First-principles data

* LiCaP (P-62m): r2SCAN cell volume 174.4 Å³, number of formula units Z 3